Crystal & Symmetry & Case & Method & Remark & Result \\
\hline
Zr₃PtAl₃Ge₂ & P-62m, #189 & - & r²SCAN & - & unscreened free-electron (Drude) plasma energy 2.80 eV; smallest eigenvalue of the unscreened plasma frequency tensor 1.99 eV; lowest plasmon energy 17.38 eV; opaque-surface solar absorptance α_sol 47 %; T_vis of a 10 nm film 24 %; width of the hyperbolic region 0.00 eV \\
Ti₃O₅(SeO₃) & P1, #1 & electrons & HSE06+SOC & - & Seebeck coefficient S at T = 600 K and doping concentration 1e+18 cm⁻³ -693 uV/K; Seebeck coefficient S at T = 600 K and doping concentration 1e+19 cm⁻³ -495 uV/K; Seebeck coefficient S at T = 600 K and doping concentration 1e+20 cm⁻³ -301 uV/K; Seebeck coefficient S at T = 600 K and doping concentration 1e+21 cm⁻³ -128 uV/K \\
NaLa₂(CO₃)₃F & P-6m2, #187 & - & r²SCAN & - & compression modulus 98 GPa \\
Sc₃Ti₂N₄ & R-3m, #166 & lattice fixed to that of Sc₃Zr₂N₄ & PBEsol+DMFT & - & computed band gap 0.00 eV \\
GaN & - & Y_Ga center, at the allowed chemical potentials that minimize its formation energy & r2SCAN with HSE06 band edges & - & E_form (E_F at midgap) 1.69 eV \\
KTlIn₂I₈ & I-4m2, #119 & - & r2SCAN+rVV10 & - & mean Bader basin volume V_Bader of K 22.6 Å3; mean Bader basin volume V_Bader of Tl 32.1 Å3; mean Bader basin volume V_Bader of In 21.7 Å3; mean Bader basin volume V_Bader of I 54.7 Å3 \\
CsK2Cu3As2 & R-3m & at 2 GPa & PBEsol & - & frequency of the lowest Γ-point optical mode (negative values denote imaginary frequencies) 64.22 cm-1 \\
SnHPO₃ & Cc, #9 & holes & HSE06+SOC & - & Seebeck coefficient S at T = 900 K and doping concentration 1e+18 cm⁻³ 699 uV/K; Seebeck coefficient S at T = 900 K and doping concentration 1e+19 cm⁻³ 501 uV/K; Seebeck coefficient S at T = 900 K and doping concentration 1e+20 cm⁻³ 305 uV/K; Seebeck coefficient S at T = 900 K and doping concentration 1e+21 cm⁻³ 125 uV/K \\
wurtz-stannite MgCu$_{2}$SiS$_{4}$ & - & substitutional Er impurity at the Cu site & r2SCAN with HSE06 band edges & 4f levels left out & ε(+2/0) − E_v 1.72 eV; E_c − ε(+2/0) 1.35 eV; ε(0/-2) − E_v 2.60 eV; E_c − ε(0/-2) 0.47 eV \\
CaAg2GaF8 & P2/m & - & r²SCAN & - & E_above_hull 55 meV atom⁻¹; cohesive energy 3.99 eV atom⁻¹; ρ_calc 4.58 g cm⁻³ \\
P63mc BeO(10-10) on P4bm Ba2TiSi2O8(100) & - & - & r2SCAN+rVV10 & - & work of separation W_sep 1.01 J/m^2; minimum distance across the interface d_min 1.57 Å; interface dipole barrier 1.45 eV \\
Ba₂Mo₃O₁₀ & C2/m, #12 & calculated at 300 K & r2SCAN+U & - & lattice thermal conductivity κ_L of an individual 100 nm crystallite along the a axis 1.5 W m⁻¹ K⁻¹; lattice contribution to the thermal conductivity along b within one grain of size 100 nm 1.3 W m⁻¹ K⁻¹; grain-interior phonon thermal conductivity parallel to c at 100 nm grain size 1.2 W m⁻¹ K⁻¹ \\